Computed values

## antiperovskite Co3InN
Meep, on r2SCAN results
extinction ratio of the wire-grid polariser at a wavelength of 365 nm: 28.7 dB
365 nm transmittance as a wire-grid polarizer: 65 %

## double perovskite bismuth nickel manganese oxide (P2_1/c, No. 14)
Meep, on r2SCAN with the gap of HSE06 results
extinction ratio of the wire-grid polariser at a wavelength of 365 nm: 18.3 dB
365 nm transmittance as a wire-grid polarizer: 72 %